Task: estimate the perturbation theory (r²SCAN) result for orthorhombic cadmium telluride (CdTe2) in Pbca (temperature: 600, bands: hse06, carriers: holes, doping: 19).
Answer: high-frequency dielectric constant ε∞ used in the AMSET calculation 12.3

Task: estimate the r²SCAN result for rhombohedral HfV2Fe9 intermetallic in R-3m.
Answer: average Bader volume of Hf 14.2 Å^3, average Bader volume of V 12.1 Å^3 and average Bader volume of Fe 13.3 Å^3

Task: estimate the r²SCAN result for rhombohedral Ag3 S1 Se3 Ta1 in R3m (-0.75% (0001) biaxial strain) (remark: without LO-TO splitting).
Answer: top zone-centre optical mode 384 cm⁻¹

Q: What does r²SCAN give for monoclinic Ag1 B1 Se2 in Cc?
A: The elastic constant C44 is 33.5 GPa, the elastic constant C55 is 13.8 GPa, the elastic constant C66 is 8.2 GPa, the elastic constant C15 is -12.7 GPa, the elastic constant C25 is -7.0 GPa and the elastic constant C35 is -29.2 GPa.

Task: estimate the GGA-PBEsol result for monoclinic Al1 I4 O12 Rb1 in C2.
Answer: ΔEf -0.97 eV per atom

Task: estimate the r²SCAN result for orthorhombic LiCaHg intermetallic in Cmcm.
Answer: L* 90, a* (CIELAB colour) -1, CIE b* 0.00 and chroma in the CIE L*a*b* colour space 1

Q: What does rVV10 give for an atomically thin sheet of monoclinic Br1 I1 Sc1 in P21/m (thickness of 4 layers)?
A: The cleavage energy is 0.30 J/m^2.

Q: What does r²SCAN+rVV10 give for triclinic CuH2C10O4F12 in P-1?
A: The G is 5.9 GPa, the Young's modulus is 15.4 GPa, the Poisson ratio (ν) is 0.31, the ρ is 2.45 g/cm3, the bulk modulus −V(∂P/∂V) is 12.1 GPa and the universal elastic anisotropy index is 8.5.

Q: What does r²SCAN give for orthorhombic potassium tantalum tungsten oxide (KTaWO6) in Ima2?
A: The avg. Bader charge (K) is 0.91 e, the avg. Bader charge (Ta) is 3.07 e, the avg. Bader charge (W) is 3.15 e and the avg. Bader charge (O) is -1.19 e.

Task: estimate the r²SCAN+rVV10 result for RbAgCeCl6 in P-31c.
Answer: electron density-of-states effective mass 41 mₑ, conduction-band effective DOS at 300 K 6.6e+21 per cm³, energy separation to the next conduction band 0.00 eV, hole effective mass 33 mₑ, valence-band density-of-states effective mass 20 mₑ and effective valence band density of states (300 K) 2.2e+21 per cm³

Task: estimate the r²SCAN + spin-orbit coupling result for cubic Ga1 Se4 Te4 V4 in F-43m.
Answer: spin magnetization μ₀M 0.19 T

Task: estimate the r²SCAN+U+rVV10 result for trigonal potassium chromium chloride (KCr2Cl6) in P-31m.
Answer: effective valence band density of states (300 K) 1.3e+21 per cm³, separation of the two highest valence bands in the VBM spin channel 1.76 eV and energy distance to the opposite-spin VBM 2.79 eV

Task: estimate the r²SCAN result for monoclinic strontium bismuth indium oxide (Sr2BiInO6) in P21/c.
Answer: occupation n_6s per Bi atom 1.0, DOS-weighted average of E − E_VBM over occupied Bi 6s states -8.32 eV, occupation n_6p per Bi atom 1.1, DOS-weighted average of E − E_VBM over occupied Bi 6p states -3.55 eV, occupation n_5s per In atom 0.6 and DOS-weighted average of E − E_VBM over occupied In 5s states -4.89 eV

Task: estimate the LDA result for trigonal Al2 As1 B1 P2 in P3m1 (remark: doubtful).
Answer: mean clamped-ion dielectric constant 9.676 and mean long-wavelength refractive index 3.111

Q: What does r²SCAN give for CuMnS2 in Cm?
A: The net magnetization is 0.00 μB/atom.

Task: estimate the PET-OMat-S (machine-learned potential) result for monoclinic Bi2 Ga3 In1 P2 in Pm.
Answer: Hill-averaged shear modulus GH 18.96 GPa, Hill Young's modulus EH 49.68 GPa, polycrystalline Poisson's ratio ν (Hill average) 0.310, longitudinal sound velocity vl (polycrystalline) 3.395 km/s, polycrystalline shear wave velocity 1.782 km/s and θD from the mean sound velocity 195.5 K

Q: What does HSE give for Cs2RbBAs2 in C2/c?
A: The computed smallest direct band-gap energy Eg,dir is 2.24 eV and the computed E_gap with SO coupling is 2.12 eV.

Q: What does r²SCAN give for monoclinic calcium bismuth ruthenium oxide (CaBi2RuO6) in C2?
A: The computed smallest direct band-gap energy Eg,dir is 0.94 eV and the computed E_gap with SO coupling is 0.75 eV.

Q: What does r²SCAN give for triclinic Ir1 O12 P3 Ta1 in P1?
A: The energy above hull (E_hull) is 6 meV per atom, the E_coh is 5.71 eV per atom, the ρ is 4.80 g/cm3, the SOC-corrected formation energy is -2.234 eV per atom and the spin-orbit-corrected cohesive energy E_coh is 5.65 eV per atom.

Q: What does r²SCAN give for cubic magnesium nickel boride (Mg2Ni6B) in Fm-3m?
A: The G is 64.8 GPa, the Young's modulus is 172 GPa, the Poisson ratio (ν) is 0.33, the ρ is 6.79 g/cm3, the bulk modulus −V(∂P/∂V) is 166 GPa and the universal elastic anisotropy index is 0.18.

Task: estimate the r²SCAN result for Ag4Cd2Sn2Te7Se in P1 (close pair).
Answer: pairwise interaction energy ΔE_int (positive = repulsive) -0.010 eV

Task: estimate the DD-r²SCANH result for C3H12GaN in R3m.
Answer: computed min. direct gap 9.219 eV

Task: estimate the r²SCAN result for orthorhombic Sr2PdAuAl4 intermetallic in Amm2.
Answer: interband ε2 at 3 eV 10 and interband ε2 at 5 eV 4.4

Q: What does MACE-MPA-0+D3(BJ) (machine-learned potential) give for phenacite-type germanium(IV) nitride (+1% (11-20) biaxial strain)?
A: The cell volume per atom is 12.6 Å^3/atom.